Computed values

At the DFT (r2SCAN) level, PdPtS4 (Fdd2) shows a mean bond length at the Pd site for 6-fold coordination of 2.524 Å.